formula, space group, functional, remark, result
YCuS2, P3m1, DFT-r2SCAN, -, volume of the conventional unit cell 81.00 Å³; number of atoms in the cell 4
triclinic MnV₂O₃(OH)₃, P1, r²SCAN+U+rVV10, -, volume of the conventional unit cell 113.0 Å³; number of formula units Z 1; volume per atom 9.420 Å³
trigonal MgHgS₂, P3m1, DFT (LDA), -, volume of the conventional unit cell 278.4 Å³; number of atoms in the cell 12
hexagonal Ba₂CaCl₆, P-62m, PET-OMat-S (machine-learned potential), -, volume of the conventional unit cell 247.7 Å³; number of formula units Z 1
tetragonal LaC2, I4/mmm, HSEsol, -, volume of the conventional unit cell (Z = 2) 99.36 Å³
orthorhombic ZrCrCo, Amm2, DFT-PBE, -, volume of the conventional unit cell 344.9 Å³; number of formula units Z 8
InGaAl5Sb7, R3m, DFT-PBEsol, -, "volume of the conventional unit cell (hexagonal axes, Z = 3) 1253 Å³; volume per atom 29.83 Å³"
trigonal Mo₂S₃Se, P3m1, GFN1-xTB (tight binding), doubtful: it relaxed to a cell whose proportions differ from the given one's by over 8%, volume of the conventional unit cell (6 atoms) 110.8 Å³
Cu4In3Sn, Pmm2, PET-OMat-S (machine-learned potential), -, volume of the conventional unit cell (8 atoms) 146.0 Å³
rhombohedral GaNH₂, R3m, HSE06+D3(BJ), -, volume of the conventional unit cell (hexagonal axes) 119.8 Å³; number of formula units Z 3; volume per atom 9.986 Å³
orthorhombic Sn₃GeO₈, Pmm2, SevenNet-l3i5 (machine-learned potential), -, volume of the conventional unit cell 286.1 Å³; number of atoms in the cell 24
tetragonal Cu₂AlBS₄, I-4, optB88-vdW, -, volume of the conventional unit cell 265.8 Å³; number of atoms in the cell 16